First-principles data

formula & space group & method & result \\
\hline
ordered TaAs0.5P0.5 & No. 44 & PET-OMat-S (machine-learned potential) & unit cell volume (8 atoms) 133.9 Å³; volume per atom 16.74 Å³ \\
CsUVBr6 & No. 149 & r2SCAN+U+rVV10 & unit cell volume (Z = 1) 356.5 Å³ \\
Ca2PbHfO6 & No. 11 & DFT (PBEsol) & unit cell volume 260.8 Å³; number of atoms in the cell 20 \\
ordered Hg0.4Mg0.6S0.8Se0.2 & No. 119 & DFT (PBEsol) & unit cell volume 486.8 Å³; number of atoms in the cell 20 \\
Co2Al3 & No. 164 & DFT (r2SCAN) & unit cell volume (Z = 1) 66.58 Å³; volume per atom 13.32 Å³ \\
ordered Cu2Sn0.5Si0.5SeTe2 & No. 8 & PBEsol+D3 & unit cell volume 580.4 Å³; number of atoms in the cell 24; volume per atom 24.18 Å³ \\
Sc3TiPt2 & No. 123 & MACE-MPA-0 (machine-learned potential) & unit cell volume 110.7 Å³; number of formula units Z 1 \\
Nb2Ni3 & No. 139 & DFT (PBEsol) & unit cell volume 132.9 Å³; number of atoms in the cell 10 \\
SrRh2Sb2 & No. 154 & optB88-vdW & unit cell volume (15 atoms) 382.7 Å³ \\
3C-aluminum nitride & - & PET-MAD-S 1.6 (machine-learned potential) & unit cell volume 83.48 Å³; number of formula units Z 4 \\
C15 TaV2 & Fd-3m & DFT (r2SCAN) & unit cell volume (Z = 8) 357.8 Å³ \\
Zr2TlO & P-3m1 & DFT (r2SCAN) & unit cell volume (Z = 2) 145.1 Å³; volume per atom 18.14 Å³ \\
diamond-cubic tin & - & optB88-vdW & unit cell volume (8 atoms) 298.6 Å³ \\
PbTeS11 & P1 & DFT (PBE) & unit cell volume 463.8 Å³; number of atoms in the cell 13 \\
Ca3MgSn3 & C2/m & r2SCAN+rVV10 & unit cell volume (28 atoms) 803.6 Å³ \\
LiAuCu & No. 74 & LAK & unit cell volume 204.3 Å³; number of formula units Z 4 \\